Simulation summary

[r2SCAN+D3(BJ)] TiSnSSe₃ in Pm, no. 6: unit cell volume = 142.0 Å³, number of atoms in the cell = 6
[PBE+D3(BJ)] Mo4S3Te5 in Pm: cell volume = 259.7 Å³, number of formula units Z = 1
[PET-OMat-S (machine-learned potential)] Li4AsP3Se8 in Cm: unit cell volume (32 atoms) = 699.8 Å³
[PET-OMat-S (machine-learned potential)] Pd₄CuAgSn₂ in P4/nmm, no. 129: unit cell volume = 263.8 Å³, number of formula units Z = 2
[GGA-PBEsol] Sc₃HfCd₄ in P4/mmm, no. 123: unit cell volume = 167.2 Å³, number of formula units Z = 1
[r²SCAN] LiLa₂VO₆ in P2₁/c, no. 14: unit-cell volume = 233.8 Å³, number of formula units Z = 2
[r²SCAN] NbRh in P2/m, no. 10: conventional cell volume (6 atoms) = 94.06 Å³
[PET-OMat-S (machine-learned potential)] SrYMg₄Pt₂ in Pm, no. 6: volume of the conventional unit cell = 186.6 Å³, number of formula units Z = 1, volume per atom = 23.32 Å³
[r²SCAN] LuF₃ in Pmmn, no. 59: cell volume V = 89.60 Å³, number of atoms in the cell = 8
[SOGGA] PbSe2 in I4/mcm: volume of the conventional unit cell = 308.8 Å³, number of atoms in the cell = 12
[r²SCAN] Cu2WO4 in Cmc21: volume of the conventional unit cell = 364.3 Å³, number of formula units Z = 4
[r²SCAN] GdY2Sc3O6(O2)3 in Cm: unit-cell volume = 450.7 Å³, number of formula units Z = 2